First-principles data

1. Mo0.75W0.25Se2 on ZrS2: r2SCAN+rVV10 interlayer binding energy per unit area 15.63 meV/Å², van der Waals gap 3.415 Å, dipole-induced potential step at the interface -0.103 eV
2. PbO [Cmce, orthorhombic], in the unit cell of SnO: r2SCAN+rVV10 reciprocal of the direction-averaged inverse hole effective mass 1.117 m0
3. Mg3HgS4 [Pmn21], interstitial S, in the growth that favours it most: r2SCAN with HSE06 band edges (remark: further charges may be stable) formation energy (charge -2, Fermi level at VBM) 6.93 eV
4. Zn₃RuMg₂ [R3̄m, rhombohedral]: r2SCAN meta-GGA average QTAIM atomic volume of Mg 6.4 Å³, average QTAIM atomic volume of Ru 28.1 Å³, average QTAIM atomic volume of Zn 17.8 Å³
5. RuAgCs₂Cl₆ [P3̄m1, trigonal]: r2SCAN+rVV10 n-type DOS effective mass 1.2 m0, electron effective density of states (Nc) at 300 K 3.4e+19 cm⁻³, energy separation to the next conduction band of the same spin 1.64 eV, absolute energy difference between the majority- and minority-spin conduction band edges 1.22 eV, m_h* 3.2 m0, valence-band density-of-states effective mass 3.4 m0
6. Li₂BF₅ [I4₁/amd, tetragonal]: r2SCAN meta-GGA B 2p orbital occupancy per atom 0.8, centre of gravity of the occupied B 2p states with respect to the top of the valence band -5.75 eV, F 2p orbital occupancy per atom 5.6, centre of gravity of the occupied F 2p states with respect to the top of the valence band -2.79 eV
7. orthorhombic LaInO3 [Pnma]: TASK theoretical TASK band gap indirectness (E_dir − E_g) 0.00 eV
8. Ag₂GeS₃ [Cmc2₁, orthorhombic]: r2SCAN+D4 formation energy per atom -0.29 eV atom⁻¹ [observed: formation enthalpy = -198 kJ/mol (298 K, EMF)]